{"formula": "orthorhombic CaSn2Te3", "sg": "Immm, orthorhombic", "xc": "r2SCAN+rVV10", "S_vib(50 K) [J/(mol K)]": 58.2, "S_vib(100 K) [J/(mol K)]": 134.4, "S_vib(200 K) [J/(mol K)]": 229.2, "S_vib(298 K) [J/(mol K)]": 287.4, "S_vib(600 K) [J/(mol K)]": 391.2, "S_vib(1000 K) [J/(mol K)]": 467.4}
{"formula": "Ag3GeF7", "sg": "Cm", "xc": "r²SCAN", "S_vib(50 K) [J/(mol K)]": 66, "S_vib(100 K) [J/(mol K)]": 145, "S_vib(200 K) [J/(mol K)]": 266, "S_vib(298 K) [J/(mol K)]": 355, "S_vib(600 K) [J/(mol K)]": 531, "S_vib(1000 K) [J/(mol K)]": 668}